Compound; Symmetry; Theory; Result
Li4ZnTeO6; C2, monoclinic; r2SCAN; cell volume (24 atoms) 223.0 Å³
Pb5Ta4O15; R-3m, rhombohedral; HSE06; "cell volume (hexagonal axes) 1014 Å³; number of atoms in the cell 72; volume per atom 14.09 Å³"